DFT results

At the PBEsol+DMFT level, RuPb2 in I4/mcm (at 4.5 GPa) shows an electronic heat capacity coefficient γ of 6.597 mJ/(mol K²).
According to PBEsol+DMFT, NiAlNO in No. 129 has an electronic heat capacity coefficient γ of 5.808 mJ/(mol K²).
According to PBEsol+DMFT, the (010) surface of Pt5NiGeSi2 in Amm2 (5.8 Å film) has an electronic heat capacity coefficient γ of 12.150 mJ/(mol K²).
According to PBEsol+DMFT, Hf2PdO in No. 63 (using the Hf2PdN cell parameters) has an electronic heat capacity coefficient γ of 2.788 mJ/(mol K²).
According to PBEsol+DMFT, MnV2B4 in Immm (on the lattice of MnFe2B4) has an electronic heat capacity coefficient γ of 32.760 mJ/(mol K²).
At the PBEsol+DMFT level, the (10-10) surface of Sc6FeSe2 in P-62m (6.3 Å film) shows an electronic heat capacity coefficient γ of 27.603 mJ/(mol K²).
According to PBEsol+DMFT, NbW in No. 65 has an electronic heat capacity coefficient γ of 2.860 mJ/(mol K²).
According to PBEsol+DMFT, Hf3Ta3Zr2V in No. 146 has an electronic heat capacity coefficient γ of 28.764 mJ/(mol K²).
According to PBEsol+DMFT, TaNb2Si6 in No. 24 (I212121 ordering, 33% unlike pairs) has an electronic heat capacity coefficient γ of 8.181 mJ/(mol K²).
According to PBEsol+DMFT, Co3Pt in No. 139 (uniaxial ε_[001] = -4.5%, ε_⊥ = 0) has an electronic heat capacity coefficient γ of 47.92 mJ/(mol K²).
According to PBEsol+DMFT, Sc2Ru3Co in R-3m (+2% uniaxial strain along [0001]) has an electronic heat capacity coefficient γ of 16.092 mJ/(mol K²).
According to PBEsol+DMFT, Al2CoCu2 in No. 69 has an electronic heat capacity coefficient γ of 10.010 mJ/(mol K²).
According to PBEsol+DMFT, Co2PtCu2 in No. 166 has an electronic heat capacity coefficient γ of 74.65 mJ/(mol K²).
At the PBEsol+DMFT level, TiCo4Ga3 in No. 139 (pressure: 9 GPa) shows an electronic heat capacity coefficient γ of 24.664 mJ/(mol K²).
According to PBEsol+DMFT, Ni2Ga2S5 in No. 194 has an electronic heat capacity coefficient γ of 12.330 mJ/(mol K²).
At the PBEsol+DMFT level, SrRu2O6 in No. 162 shows an electronic heat capacity coefficient γ of 9.639 mJ/(mol K²).
According to PBEsol+DMFT, ScCo2Al in No. 225 (using the ScCo2Sn cell parameters) has an electronic heat capacity coefficient γ of 1.884 mJ/(mol K²).
According to PBEsol+DMFT, La2Mo2C3 in No. 12 ((100) plane strained biaxially by +3%, remaining dimensions unchanged) has an electronic heat capacity coefficient γ of 5.509 mJ/(mol K²).
At the PBEsol+DMFT level, Rh6CoCuGa8 in No. 139 shows an electronic heat capacity coefficient γ of 26.40 mJ/(mol K²).
At the PBEsol+DMFT level, FeNi2Te4 in No. 12 shows an electronic heat capacity coefficient γ of 19.908 mJ/(mol K²).
At the PBEsol+DMFT level, Sc2TiCu3 in No. 65 (using the Sc2TiPd3 cell parameters) shows an electronic heat capacity coefficient γ of 25.128 mJ/(mol K²).
At the PBEsol+DMFT level, Ti6C2O in P42/mnm shows an electronic heat capacity coefficient γ of 12.672 mJ/(mol K²).
At the PBEsol+DMFT level, SrLaNiO4 in No. 63 shows an electronic heat capacity coefficient γ of 7.504 mJ/(mol K²).
According to PBEsol+DMFT, CoCu2Al(11-20) surface in No. 160 (5.2 Å thick) has an electronic heat capacity coefficient γ of 20.704 mJ/(mol K²).
According to PBEsol+DMFT, SrNi2Si2 in No. 139 has an electronic heat capacity coefficient γ of 7.745 mJ/(mol K²).
At the PBEsol+DMFT level, VNi3 in No. 194 shows an electronic heat capacity coefficient γ of 11.424 mJ/(mol K²).
At the PBEsol+DMFT level, FePdAs in P4/nmm shows an electronic heat capacity coefficient γ of 76.71 mJ/(mol K²).
At the PBEsol+DMFT level, Mn8Ga in No. 139 shows an electronic heat capacity coefficient γ of 47.628 mJ/(mol K²).
At the PBEsol+DMFT level, Sc4RhAg3 in No. 123 shows an electronic heat capacity coefficient γ of 14.688 mJ/(mol K²).
At the PBEsol+DMFT level, HfMgTi2As2 in No. 107 shows an electronic heat capacity coefficient γ of 16.542 mJ/(mol K²).
At the PBEsol+DMFT level, MnIr2Al3 in No. 123 (-2.4% (110) biaxial strain) shows an electronic heat capacity coefficient γ of 33.396 mJ/(mol K²).
According to PBEsol+DMFT, cubic perovskite BaNbO3 in Pm-3m has an electronic heat capacity coefficient γ of 4.435 mJ/(mol K²).